DFT results

Sr2Rh4SnSb3 in No. 115 was studied in r2SCAN, where its ρλ along the worst axis equals 32.9 ×10⁻¹⁶ Ω m² and its charge-current spin polarization P_j equals 11 %.